{"compound": "FeMoCl6", "space_group": "P-31c", "system": "element: Mo", "method": "r2SCAN+U (U by linear response)", "energy gap Eg in r2SCAN+U (Hubbard parameter computed with the same functional, without V) [eV]": 2.33}